Computed values

Calculations on ThCr2Si2-type TlCo2S2 in I4/mmm with r²SCAN (remark: metallic, and in good metals electrons carry most of the heat) yield a K/G of 2.05, a v_l of 3.61 km s⁻¹, a shear sound velocity of 1.96 km s⁻¹, a mean sound speed of 2.19 km s⁻¹, a Debye temperature T_D of 245 K and a minimum lattice contribution to the thermal conductivity of 0.59 W m⁻¹ K⁻¹.

Calculations on V on Li's site in Li4WO5 in P-1 (site 2i at 0.07 0.19 0.7, in the growth that favours it most) with r2SCAN with HSE06 band edges (remark: further charges may be stable) yield a formation energy (charge -2, Fermi level at VBM) of 9.65 eV, a formation energy (charge -3, Fermi level at VBM) of 14.48 eV and a formation energy (charge -4, Fermi level at VBM) of 20.06 eV.

With HSE, we obtain for orthorhombic K10Zn4Ge4Se3S14 in Imm2 a calculated smallest direct gap of 2.96 eV, a ρ_calc of 2.76 g cm⁻³ and a decomposition energy ΔE_d (compound minus competing phases) of 0 meV/atom.

With r²SCAN, we obtain for monoclinic NaLi2Rh3O6 in C2/m an E_hull of 15 meV/atom, an energy of cohesion of 4.52 eV atom⁻¹ and a ρ_calc of 6.16 g cm⁻³.

With r2SCAN+rVV10, we obtain for trigonal LaGeI in P-3m1 an interband contribution to ε_2 at 0.5 eV of 23, an interband contribution to ε_2 at 0.75 eV of 27, an interband contribution to ε_2 at 1 eV of 8.9, an interband contribution to ε_2 at 1.25 eV of 7.9, an interband contribution to ε_2 at 1.5 eV of 6.2 and an interband contribution to ε_2 at 2 eV of 7.6.

Calculations on monoclinic Cs4Cd2Se3S in Cm with HSE yield a max. Γ phonon freq. (computed cell) of 242.3 1/cm and an alloy formation enthalpy from the Ibam parent compounds Cs2CdS2 and Cs2CdSe2 of 1.494 meV/atom.

Calculations on Al2S2IBr in Cm (+3.6% shear strain between [010] and [100]) with HSE06+D3 yield a softest optical mode frequency at q = 0 (negative if unstable) of 33.85 1/cm.

With r²SCAN, we obtain for Sc5Pd4Ga in P4/mmm an avg. Bader charge (Sc) of 1.57 e, an avg. Bader charge (Pd) of -1.62 e and an avg. Bader charge (Ga) of -1.37 e.

Calculations on Ba3PtAg2 in P2/m with r²SCAN yield a number of 5p electrons per barium atom in filled states of 6.0, an occupied Ba 5p band center relative to the Fermi level of -14.20 eV, a number of 5d electrons per platinum atom in filled states of 9.5, an occupied Pt 5d band center relative to the Fermi level of -2.98 eV, a number of 4d electrons per silver atom in filled states of 9.9 and an occupied Ag 4d band center relative to the Fermi level of -4.75 eV.

Calculations on I4/mcm Ir3Si(001) deposited on Im-3m niobium(100) with r2SCAN+rVV10 yield a work of separation per unit area of 5.62 J m⁻², a smallest cross-interface atomic separation of 2.61 Å and a Φ(Ir3Si) − Φ(Nb) of 1.71 eV.

With GW (G₀W₀@HSE06), we obtain for monoclinic discandium trisulfide (Sc2S3) in C2/c a calculated electronic band gap of 2.64 eV. In the lab, Sc2S3 (Fddd) shows a band gap of 2.8 eV.

With r2SCAN+U, we obtain for trigonal MnAlIrO6 in P-31c a magnitude of the Mn spin magnetic moment with spin-orbit coupling of 2.92 μ_B, a magnitude of the Ir spin magnetic moment with spin-orbit coupling of 0.72 μ_B, a magnitude of the O spin magnetic moment with spin-orbit coupling of 0.16 μ_B and a total spin mag. moment incl. SO coupling of 1.24 μB per formula unit.